IrLa5Ge2 (space group Pnma) was studied in r2SCAN, where its states at Fermi level with spin-orbit coupling equals 0.61 per eV per atom.
Within r2SCAN+U+rVV10, Sc2MnBaS5 (space group P21/m) is found to have a volume of 23.1 Å³/atom.
Tl4NaK3Br8 (space group R-3m) was studied in r2SCAN+rVV10, where its mean Bader basin volume (K) equals 21.2 Å³, its mean Bader basin volume (Na) equals 10.8 Å³, its mean Bader basin volume (Tl) equals 33.2 Å³ and its mean Bader basin volume (Br) equals 42.9 Å³.
NbAu3SeS2Te (space group Cm) was studied in HSE06, where its mean distance from Se to its 4 nearest neighbours equals 2.585 Å and its mean distance from S to its 4 nearest neighbours equals 2.468 Å.